Q: What does HSE06 hybrid DFT give for In$_{3}$Se$_{4}$V (space group I$\bar{4}$3m)?
A: The theoretical smallest direct gap is 2.025 eV.

Task: estimate the HSE06 hybrid DFT result for As$_{4}$Si$_{3}$ (space group P$\bar{4}$3m).
Answer: theoretical smallest direct gap 1.060 eV